Crystal	Space group	System	Method	Remark	Result
Co3S8	#148	-	DFT (r2SCAN)	-	site moments (Co) 0.46 μB
Au2BaMgSn	#119	-	DFT (r2SCAN)	-	resistivity times mean free path along worst axis 26.2 ×10⁻¹⁶ Ω m²
Mo6AlSi	Pm-3	-	DFT (r2SCAN)	-	unscreened plasma energy of free electrons 5.13 eV; lowest plasmon 21.86 eV; sunlight absorbed by an opaque piece 38 %; daylight through a 10 nm film 13 %; mean interband ε2 from 800 to 2500 nm 45
C8H9CuN5O3S	#2	-	r²SCAN+rVV10	-	energy above hull 383 meV/atom; cohesive energy 4.62 eV/atom; density 1.96 g/cm³
HgTe4Zn3	#31	-	DFT (r2SCAN)	-	electronic permittivity by r2SCAN 8.61
CHf2S MAX phase	-	-	DFT (PBEsol)	-	volume 14.4 Å³ per atom
Cd2HgS3(010) slab	#9	-	r²SCAN+rVV10	-	surface ionization energy 6.17 eV
C5H6OS2	#33	-	r²SCAN+rVV10	-	mean electron effective mass 7.10 electron masses
sodium tetraiodoaluminate	#82	-	DFT (PBEsol)	-	lowest optical phonon at the zone centre (negative if imaginary) 18.29 cm⁻¹; mean electronic relative permittivity 3.199; long-wavelength refractive index (mean over directions) 1.789; birefringence (extraordinary less ordinary index) 0.013
Ba3Bi2	P-3m1	-	r²SCAN+rVV10	without LO-TO splitting	highest zone-center phonon frequency 98 cm⁻¹
AsBi2P	#160	-	hybrid DFT (HSE06)	-	calculated band gap with spin-orbit coupling 0.00 eV
antiperovskite OSnSr3	#221	-2% (001) biaxial strain	hybrid DFT (HSE06)	-	calculated band gap 0.00 eV